First-principles data

Crystal & Space group & Theory & Result \\
\hline
Pb2UCoO6 & Fm-3m & CHGNet 0.3.0 (machine-learned potential) & unit cell volume 572.4 Å³; number of atoms in the cell 40 \\
Li7Hg & Pm-3 & PBEsol & unit cell volume 146.1 Å³; number of formula units Z 1 \\